Calculated properties

With r²SCAN, we obtain for GaCuSeS [Cc, no. 9] a r.m.s. amplitude of vibration of selenium parallel to the a axis at 298 K of 0.090 Å, an rms vibrational amplitude of Se in the b direction at 298 K of 0.089 Å, a root mean square atomic displacement (Se, ∥ c, 298 K) of 0.095 Å, a r.m.s. amplitude of vibration of sulfur parallel to the a axis at 298 K of 0.091 Å, an rms vibrational amplitude of S in the b direction at 298 K of 0.090 Å and a root mean square atomic displacement (S, ∥ c, 298 K) of 0.089 Å. With r²SCAN, we obtain for Ca2Mg5Si8O24H2 [C2/m, no. 12] a r.m.s. amplitude of vibration of oxygen parallel to the a axis at 298 K of 0.078 Å, an rms vibrational amplitude of O in the b direction at 298 K of 0.082 Å and a root mean square atomic displacement (O, ∥ c, 298 K) of 0.079 Å. With r²SCAN, we obtain for CrGa2InS6 [C2/c, no. 15] a r.m.s. amplitude of vibration of indium parallel to the a axis at 298 K of 0.110 Å, an rms vibrational amplitude of In in the b direction at 298 K of 0.096 Å, a root mean square atomic displacement (In, ∥ c, 298 K) of 0.092 Å, a r.m.s. amplitude of vibration of gallium parallel to the a axis at 298 K of 0.091 Å, an rms vibrational amplitude of Ga in the b direction at 298 K of 0.091 Å and a root mean square atomic displacement (Ga, ∥ c, 298 K) of 0.091 Å. With r²SCAN, we obtain for PdSrBaF6 [Aea2, no. 41] a r.m.s. amplitude of vibration of barium parallel to the a axis at 298 K of 0.095 Å, an rms vibrational amplitude of Ba in the b direction at 298 K of 0.095 Å, a root mean square atomic displacement (Ba, ∥ c, 298 K) of 0.100 Å, a r.m.s. amplitude of vibration of strontium parallel to the a axis at 298 K of 0.094 Å, an rms vibrational amplitude of Sr in the b direction at 298 K of 0.094 Å and a root mean square atomic displacement (Sr, ∥ c, 298 K) of 0.099 Å.